Computed values

We ran r2SCAN with HSE06 band edges on N vacancy in MgCN2 (space group P63/mmc) and found that its zero-phonon line energy E_ZPL for capture of a hole by the defect with charge 0 is 3.97 eV, its Franck–Condon shift for hole capture at charge 0 is 1.34 eV, its mean phonon energy ħω for hole capture at q = 0 is 109 meV, its lower-bound estimate of the Huang–Rhys parameter S for hole trapping in charge state 0 is 12.2, its classical nonradiative hole-trapping barrier (defect charge 0 before capture) is 1.29 eV and its peak photon energy emitted if hole capture by the 0 charge state is radiative is 2.63 eV. We ran r2SCAN meta-GGA on HfPdAl (space group P-62c) and found that its formation enthalpy is -0.8 eV atom⁻¹.